Calculations on orthorhombic Mo2Pt3Pd (Pmm2) with PET-MAD-S 1.6 (machine-learned potential) yield a unit cell volume of 90.43 Å³ and a number of atoms in the cell of 6.
Calculations on tetragonal Sr4BaS5 (I4/mmm) with WC yield a unit cell volume of 558.2 Å³, a number of formula units Z of 2 and a volume per atom of 27.91 Å³.
With GGA-PBEsol, we obtain for tetragonal Mg4CI4 (I4/mmm) a unit cell volume (18 atoms) of 428.1 Å³.
With r²SCAN, we obtain for rhombohedral CdGa4As4S (R3m) a unit cell volume (hexagonal axes, 30 atoms) of 696.3 Å³.
With SCAN+rVV10, we obtain for orthorhombic Ti4In (Immm) a unit cell volume (Z = 2) of 177.9 Å³.
Calculations on monoclinic La2Pt4B (P21/m) with GGA-PBEsol yield a unit cell volume of 273.7 Å³ and a number of formula units Z of 2.
Calculations on trigonal W7O18(PO4)2 (P321) with r²SCAN+U yield a unit cell volume (35 atoms) of 529.9 Å³.
Calculations on hexagonal TaNbCo6 (P-6m2) with r²SCAN yield a unit cell volume of 93.84 Å³, a number of formula units Z of 1 and a volume per atom of 11.73 Å³.
With r²SCAN, we obtain for monoclinic Sc4TiVNi6 (C2/m) a unit cell volume of 354.9 Å³, a number of atoms in the cell of 24 and a volume per atom of 14.79 Å³.
Calculations on hexagonal Mn6GaBi (P-6m2) with LDA (remark: doubtful) yield a unit cell volume (Z = 1) of 99.47 Å³.
With GGA-PBEsol, we obtain for tetragonal Pb2HfSnO6 (P4/mmm) a unit cell volume of 137.0 Å³, a number of formula units Z of 1 and a volume per atom of 13.70 Å³.
With r²SCAN, we obtain for orthorhombic Zr2Si3Te (Cmcm) a unit cell volume (Z = 4) of 480.7 Å³ and a volume per atom of 20.03 Å³.